Computed values

When Ag2SiP2 (I-42d) is calculated with HSE, the unit cell volume is 368.0 Å³, the number of formula units Z is 4 and the volume per atom is 18.40 Å³.
When rhombohedral Cu3VS3Te (R3m) is calculated with HSE, the unit cell volume (hexagonal axes, 24 atoms) is 518.5 Å³.
When orthorhombic CaGeSiO5 (P212121) is calculated with r²SCAN, the unit cell volume (Z = 4) is 355.2 Å³ and the volume per atom is 11.10 Å³.
When Au2Zn (Fd-3m) is calculated with r²SCAN, the unit cell volume is 452.9 Å³, the number of atoms in the cell is 24 and the volume per atom is 18.87 Å³.
When BaCrSb2 (I4/mmm) is calculated with GGA-PBEsol, the unit cell volume is 479.5 Å³ and the number of atoms in the cell is 16.
We ran r2SCAN+rVV10 on trigonal LiMg3Pd2AgSn3 (P3m1) and found that its unit cell volume is 195.5 Å³ and its number of atoms in the cell is 10.
When orthorhombic Ti3Ni4P4 (Immm) is calculated with r²SCAN, the unit cell volume is 271.5 Å³ and the number of formula units Z is 2.
When trigonal HfZrVS6 (P3m1) is calculated with PET-OMat-S+D3(BJ) (machine-learned potential), the unit cell volume is 180.0 Å³ and the number of atoms in the cell is 9.
We ran GGA-PBEsol on trigonal CSi11 (P3m1) and found that its unit cell volume (12 atoms) is 220.3 Å³ and its volume per atom is 18.36 Å³.
When trigonal Cs2Tl2V2O7 (P3m1) is calculated with r²SCAN, the unit cell volume (13 atoms) is 263.2 Å³.
When BaHfSb2 (C2/m) is calculated with optPBE-vdW, the unit cell volume (Z = 2) is 261.5 Å³.
We ran HISS on tetragonal Ir5Sn2 (P4/mmm) (remark: doubtful: it relaxed to a cell whose proportions differ from the given one's by over 8%) and found that its unit cell volume (7 atoms) is 115.6 Å³ and its volume per atom is 16.52 Å³.
We ran r²SCAN on Gd2IrPtH4 (Amm2) and found that its unit cell volume is 203.5 Å³ and its number of formula units Z is 2.
When YIn6GaN8 (P3m1) is calculated with PET-OMAD-S (machine-learned potential), the unit cell volume (Z = 1) is 244.9 Å³.
When gamma-TiCu is calculated with optB88-vdW, the unit cell volume is 57.15 Å³ and the number of atoms in the cell is 4.
When tetragonal BaNdNbVO6 (P-421m) is calculated with r²SCAN, the unit cell volume is 256.4 Å³ and the number of formula units Z is 2.
When rhombohedral ordered CdS0.5Se0.5 (R-3m) is calculated with PET-OMat-S (machine-learned potential), the unit cell volume (hexagonal axes) is 267.2 Å³ and the number of atoms in the cell is 12.
When hexagonal NbWTe4 (P-6m2) is calculated with rev-vdW-DF2, the unit cell volume (Z = 1) is 156.0 Å³.
When trigonal Na2Ba6Mn2Ta2O17 (P-3m1) is calculated with r2SCAN+U, the unit cell volume is 437.6 Å³ and the number of formula units Z is 1.
When orthorhombic perovskite ScAlO3 is calculated with r²SCAN, the unit cell volume (20 atoms) is 185.4 Å³.
When orthorhombic OsB2 (Pmmn) is calculated with PBEsol, at 300 K with vibrations, on the crystal relaxed again in that, the unit cell volume is 54.78 Å³ and the number of formula units Z is 2.
When monoclinic BaSrLaI7 (C2/m) is calculated with r2SCAN+rVV10, the unit cell volume is 2926 Å³ and the number of atoms in the cell is 40.
We ran GGA-PBE on fluorite-type CoSi2 (Fm-3m) and found that its unit cell volume is 153.9 Å³ and its number of formula units Z is 4.
We ran r²SCAN on monoclinic Zn5S3Te2 (C2) and found that its unit cell volume is 456.5 Å³, its number of formula units Z is 2 and its volume per atom is 22.83 Å³.